Calculated properties

- cubic Laves phase ZrFe₂: PET-OMat-S (machine-learned potential) volume of the unit cell 347.5 Å³, number of formula units Z 8
- TiCu [P6̄m2]: r²SCAN volume of the unit cell 28.40 Å³, number of formula units Z 1, volume per atom 14.20 Å³
- Ba₂CdBi₂ [Cmc2₁]: HSE volume of the unit cell (Z = 4) 804.5 Å³, volume per atom 40.23 Å³
- vacancy-ordered double perovskite cesium hafnium bromide: HSE volume of the unit cell 1375 Å³, number of formula units Z 4
- Ca₃Zr₂TiN₆ [C2/m]: HSEsol+SOC volume of the unit cell 296.4 Å³, number of formula units Z 2, volume per atom 12.35 Å³
- BePtBr₆ [Cm]: r²SCAN volume of the unit cell (16 atoms) 497.0 Å³
- Rb₄CsH₅ [R3̄m]: PET-MAD-S 1.6 (machine-learned potential) volume of the unit cell (hexagonal axes, 30 atoms) 830.0 Å³
- La₂Rh₄Ga₃Ge [P4̄m2]: r²SCAN volume of the unit cell (Z = 1) 187.9 Å³
- BaPtAl3 [I4mm]: r2SCAN+SOC volume of the unit cell 221.3 Å³, number of formula units Z 2, volume per atom 22.13 Å³
- MnPd5S [P4/mmm]: r²SCAN volume of the unit cell 106.3 Å³, number of atoms in the cell 7, volume per atom 15.18 Å³
- GeSiC₂ [P6̄m2]: GFN1-xTB (tight binding) (remark: doubtful: it relaxed to a cell whose proportions differ from the given one's by over 8%) volume of the unit cell 72.97 Å³, number of atoms in the cell 4
- CuHf₃N₄ [Pm3̄m]: HSE12s volume of the unit cell (Z = 1) 89.51 Å³
- FeB3 [C2/m]: r²SCAN volume of the unit cell 118.7 Å³, number of atoms in the cell 16
- TiCoGe [P6̄2m]: rVV10 volume of the unit cell (9 atoms) 126.6 Å³
- perovskite BaZrS3 [Pnma]: PBE+D3 volume of the unit cell 490.0 Å³, number of formula units Z 4
- SrCoN [Cmcm]: r²SCAN volume of the unit cell 224.6 Å³, number of atoms in the cell 12, volume per atom 18.72 Å³
- ruthenium monoboride (RuB) [P6₃/mmc]: revTPSS volume of the unit cell (4 atoms) 40.12 Å³
- ZnIn₂SiN₄ [I4̄2m]: MACE-MPA-0+D3(BJ) (machine-learned potential) volume of the unit cell (Z = 2) 203.5 Å³, volume per atom 12.72 Å³
- HfCoAl₅ [P4/mmm]: r²SCAN volume of the unit cell (7 atoms) 110.0 Å³, volume per atom 15.71 Å³
- PbSnS3 [C2/m]: r2SCAN+rVV10 volume of the unit cell (20 atoms) 508.0 Å³
- NbW₃Se₈ [Pm]: GFN1-xTB (tight binding) (remark: doubtful: it relaxed to a cell whose proportions differ from the given one's by over 8%) volume of the unit cell (Z = 1) 221.1 Å³, volume per atom 18.43 Å³
- Mo₃Si₄Ge₂ [C2]: HISS volume of the unit cell (18 atoms) 243.2 Å³
- Li₂PdO₂ [Immm]: MACE-MPA-0 (machine-learned potential) volume of the unit cell 108.4 Å³, number of formula units Z 2
- RuCo₂AlC [P4/mmm]: GGA-PBEsol volume of the unit cell 54.28 Å³, number of formula units Z 1, volume per atom 10.86 Å³